According to r²SCAN shifted to the HSE06 gap, TiKRb2OF5 in I4mm has a n∞ of 1.52, an electronic part of the relative permittivity (εel) of 2.31, a refractive index at 589 nm of 1.53, a Δn(λ → ∞) of 0.110, a Δn at 589 nm of 0.120 and an Abbe no. of 58.
At the r²SCAN+U shifted to the HSE06 gap level, Co2CrV3P6O24 in P1 shows a n∞ of 1.98, an electronic part of the relative permittivity (εel) of 3.90, a refractive index at 589 nm of 1.68, a Δn(λ → ∞) of 0.175, a Δn at 589 nm of 0.258 and a direct optical absorption onset E_onset at 1 μm⁻¹ of 1.51 eV.
At the r²SCAN+U+rVV10 shifted to the HSE06 gap level, CrH2Cl6 in C2/c shows a n∞ of 2.14, an electronic part of the relative permittivity (εel) of 4.57, a refractive index at 589 nm of 1.73, a Δn(λ → ∞) of 0.297, a Δn at 589 nm of 1.371 and a direct optical absorption onset E_onset at 1 μm⁻¹ of 1.20 eV.
At the r²SCAN shifted to the HSE06 gap level, the copper scandium sulfide Cu3ScS3 in R-3 shows a n∞ of 3.00, an electronic part of the relative permittivity (εel) of 9.02, a refractive index at 589 nm of 3.55, a Δn(λ → ∞) of 0.186, a Δn at 589 nm of 0.414 and a direct optical absorption onset E_onset at 1 μm⁻¹ of 2.29 eV.
According to r²SCAN+U shifted to the HSE06 gap, the strontium manganese oxide Sr2Mn3O8 in C2/m has a n∞ of 2.18, an electronic part of the relative permittivity (εel) of 4.77, a refractive index at 589 nm of 2.28, a Δn(λ → ∞) of 0.177, a Δn at 589 nm of 0.216 and an Abbe no. of 16.
At the r²SCAN shifted to the HSE06 gap level, NaYF4 in P4/mmm shows a n∞ of 1.46, an electronic part of the relative permittivity (εel) of 2.12, a refractive index at 589 nm of 1.46, a Δn(λ → ∞) of 0.014, a Δn at 589 nm of 0.014 and an Abbe no. of 100.
At the r²SCAN+rVV10 shifted to the HSE06 gap level, the sodium lithium iridium bromide Na2LiIrBr6 in R3 shows a n∞ of 1.91, an electronic part of the relative permittivity (εel) of 3.64, a refractive index at 589 nm of 1.97, a Δn(λ → ∞) of 0.018, a Δn at 589 nm of 0.024 and an Abbe no. of 19.
According to r²SCAN+rVV10 shifted to the HSE06 gap, the europium yttrium silver telluride EuYAgTe3 in Cmcm has a n∞ of 2.87, an electronic part of the relative permittivity (εel) of 8.22, a refractive index at 589 nm of 3.00, a Δn(λ → ∞) of 0.084, a Δn at 589 nm of 0.106 and a direct optical absorption onset E_onset at 1 μm⁻¹ of 1.42 eV.
At the r²SCAN+U shifted to the HSE06 gap level, the scandium molybdenum oxide Sc3MoO7 in C222_1 shows a n∞ of 2.30, an electronic part of the relative permittivity (εel) of 5.28, a refractive index at 589 nm of 2.35, a Δn(λ → ∞) of 0.136, a Δn at 589 nm of 0.186 and a direct optical absorption onset E_onset at 1 μm⁻¹ of 1.87 eV.
At the r²SCAN+rVV10 shifted to the HSE06 gap level, Hg2SiTe4 in I-4 shows a n∞ of 3.30, an electronic part of the relative permittivity (εel) of 10.9, a refractive index at 589 nm of 4.29, a Δn(λ → ∞) of 0.119, a Δn at 589 nm of 0.308 and a direct optical absorption onset E_onset at 1 μm⁻¹ of 1.38 eV.
According to r²SCAN shifted to the HSE06 gap + SOC, Pb5I2F8 in R3m has a n∞ of 2.17, an electronic part of the relative permittivity (εel) of 4.73, a refractive index at 589 nm of 2.28, a Δn(λ → ∞) of 0.105, a Δn at 589 nm of 0.124 and an Abbe no. of 15.
According to r²SCAN shifted to the HSE06 gap, Li2CaGeSe4 in I-42m has a n∞ of 2.38, an electronic part of the relative permittivity (εel) of 5.67, a refractive index at 589 nm of 2.53, a Δn(λ → ∞) of 0.046, a Δn at 589 nm of 0.060 and a direct optical absorption onset E_onset at 1 μm⁻¹ of 3.23 eV.
According to r²SCAN shifted to the HSE06 gap, Tb3ReO7 in Amm2 has a n∞ of 2.16, an electronic part of the relative permittivity (εel) of 4.68, a refractive index at 589 nm of 2.33, a Δn(λ → ∞) of 0.057, a Δn at 589 nm of 0.201 and a direct optical absorption onset E_onset at 1 μm⁻¹ of 1.75 eV.
At the r²SCAN+rVV10 shifted to the HSE06 gap level, the platinum vanadium sulfide PtVS4 in P1 shows a n∞ of 3.48, an electronic part of the relative permittivity (εel) of 12.1, a refractive index at 589 nm of 3.94, a Δn(λ → ∞) of 0.856, a Δn at 589 nm of 1.414 and a direct optical absorption onset E_onset at 1 μm⁻¹ of 1.16 eV.
At the r²SCAN+U shifted to the HSE06 gap level, the barium chromium oxide Ba3Cr2O8 in C2 shows a n∞ of 2.01, an electronic part of the relative permittivity (εel) of 4.04, a refractive index at 589 nm of 2.17, a Δn(λ → ∞) of 0.042, a Δn at 589 nm of 0.072 and a direct optical absorption onset E_onset at 1 μm⁻¹ of 2.32 eV.
According to r²SCAN shifted to the HSE06 gap, Bi2GeO5 in Cm has a n∞ of 2.10, an electronic part of the relative permittivity (εel) of 4.41, a refractive index at 589 nm of 2.17, a Δn(λ → ∞) of 0.167, a Δn at 589 nm of 0.184 and an Abbe no. of 20.
According to r²SCAN+rVV10 shifted to the HSE06 gap, the strontium magnesium bismuth antimonide SrMg2BiSb in P3m1 has a n∞ of 3.11, an electronic part of the relative permittivity (εel) of 9.65, a refractive index at 589 nm of 3.89, a Δn(λ → ∞) of 0.030, a Δn at 589 nm of 0.060 and a direct optical absorption onset E_onset at 1 μm⁻¹ of 1.70 eV.
According to r²SCAN+rVV10 shifted to the HSE06 gap, the cesium lead copper chloride Cs2PbCu2Cl6 in C2/m has a n∞ of 1.86, an electronic part of the relative permittivity (εel) of 3.48, a refractive index at 589 nm of 1.93, a Δn(λ → ∞) of 0.058, a Δn at 589 nm of 0.072 and an Abbe no. of 17.
At the r²SCAN+rVV10 shifted to the HSE06 gap level, the radium strontium sulfide Ra2SrS3 in P-3m1 shows a n∞ of 2.09, an electronic part of the relative permittivity (εel) of 4.36, a refractive index at 589 nm of 2.17, a Δn(λ → ∞) of 0.008, a Δn at 589 nm of 0.012 and an Abbe no. of 16.
According to r²SCAN+U shifted to the HSE06 gap, the potassium nickel palladium oxide K3NiPd3O8 in C2/m has a n∞ of 2.34, an electronic part of the relative permittivity (εel) of 5.49, a refractive index at 589 nm of 2.56, a Δn(λ → ∞) of 0.427, a Δn at 589 nm of 0.634 and a direct optical absorption onset E_onset at 1 μm⁻¹ of 2.30 eV.
At the r²SCAN shifted to the HSE06 gap level, Hg3OCl4 in P2_13 shows a n∞ of 1.99, an electronic part of the relative permittivity (εel) of 3.95, a refractive index at 589 nm of 2.05, an Abbe no. of 19, a direct optical absorption onset E_onset at 1 μm⁻¹ of 3.31 eV and a calculated optical absorption onset relative to Eg of 0.54 eV. As measured, it has a refractive index of 2.001 (at 589 nm).
At the r²SCAN shifted to the HSE06 gap level, the tantalum vanadium ruthenium antimonide TaVRu2Sb2 in Pm shows a n∞ of 4.29, an electronic part of the relative permittivity (εel) of 18.4, a refractive index at 589 nm of 6.63, a Δn(λ → ∞) of 0.030, a Δn at 589 nm of 0.178 and a direct optical absorption onset E_onset at 1 μm⁻¹ of 1.72 eV.
According to r²SCAN shifted to the HSE06 gap, CdKBO3 in P6_3/mmc has a n∞ of 1.72, an electronic part of the relative permittivity (εel) of 2.97, a refractive index at 589 nm of 1.74, a Δn(λ → ∞) of 0.020, a Δn at 589 nm of 0.023 and an Abbe no. of 49.
According to r²SCAN shifted to the HSE06 gap, Sr2GdOsO6 in P21/c has a n∞ of 2.16, an electronic part of the relative permittivity (εel) of 4.65, a refractive index at 589 nm of 2.28, a Δn(λ → ∞) of 0.035, a Δn at 589 nm of 0.078 and a direct optical absorption onset E_onset at 1 μm⁻¹ of 2.80 eV.
According to r²SCAN+rVV10 shifted to the HSE06 gap, the cesium lithium manganese selenide CsLiMnSe2 in I-4m2 has a n∞ of 2.13, an electronic part of the relative permittivity (εel) of 4.54, a refractive index at 589 nm of 2.23, a Δn(λ → ∞) of 0.089, a Δn at 589 nm of 0.118 and an Abbe no. of 15.
According to r²SCAN shifted to the HSE06 gap + SOC, the rubidium yttrium bismuth selenide Rb2YBiSe4 in P2/m has a n∞ of 2.65, an electronic part of the relative permittivity (εel) of 7.01, a refractive index at 589 nm of 3.19, a Δn(λ → ∞) of 0.256, a Δn at 589 nm of 0.608 and a direct optical absorption onset E_onset at 1 μm⁻¹ of 2.08 eV.
According to r²SCAN+rVV10 shifted to the HSE06 gap, C5H10ClNO in P2_12_12_1 has a n∞ of 1.61, an electronic part of the relative permittivity (εel) of 2.60, a refractive index at 589 nm of 1.63, a Δn(λ → ∞) of 0.144, a Δn at 589 nm of 0.156 and an Abbe no. of 51.
According to r²SCAN+rVV10 shifted to the HSE06 gap, Cs2KPaSe4 in P2/m has a n∞ of 2.18, an electronic part of the relative permittivity (εel) of 4.77, a refractive index at 589 nm of 2.36, a Δn(λ → ∞) of 0.208, a Δn at 589 nm of 0.284 and a direct optical absorption onset E_onset at 1 μm⁻¹ of 2.55 eV.
According to r²SCAN shifted to the HSE06 gap, the rubidium lead neptunium oxide Rb4PbNp3O12 in Im-3m has a n∞ of 2.13, an electronic part of the relative permittivity (εel) of 4.55, a refractive index at 589 nm of 2.22, an Abbe no. of 17, a direct optical absorption onset E_onset at 1 μm⁻¹ of 3.84 eV and a calculated optical absorption onset relative to Eg of 0.74 eV.
According to r²SCAN+rVV10 shifted to the HSE06 gap, the sodium indium selenide Na7In3Se8 in P-1 has a n∞ of 2.26, an electronic part of the relative permittivity (εel) of 5.11, a refractive index at 589 nm of 2.49, a Δn(λ → ∞) of 0.069, a Δn at 589 nm of 0.102 and a direct optical absorption onset E_onset at 1 μm⁻¹ of 2.24 eV.
At the r²SCAN+rVV10 shifted to the HSE06 gap level, Ba5TeS4 in C2/m shows a n∞ of 2.17, an electronic part of the relative permittivity (εel) of 4.71, a refractive index at 589 nm of 2.30, a Δn(λ → ∞) of 0.005, a Δn at 589 nm of 0.010 and a direct optical absorption onset E_onset at 1 μm⁻¹ of 2.75 eV.
At the r²SCAN shifted to the HSE06 gap level, Na5AgCl6 in C2/m shows a n∞ of 1.65, an electronic part of the relative permittivity (εel) of 2.71, a refractive index at 589 nm of 1.67, a Δn(λ → ∞) of 0.000, a Δn at 589 nm of 0.000 and an Abbe no. of 46.